{"compound": "Sr2Mg3In2", "space_group": "C2/m", "method": "r2SCAN meta-GGA", "Mg–In nearest-neighbor distance [Å]": 3.00, "dNN(Mg–Mg) [Å]": 3.06, "Sr–In nearest-neighbor distance [Å]": 3.48}
{"compound": "Mg2Ag7Zn2", "space_group": "Imm2", "method": "r2SCAN meta-GGA", "Re εr at 633 nm wavelength": -21, "ε″(633 nm)": 7.1}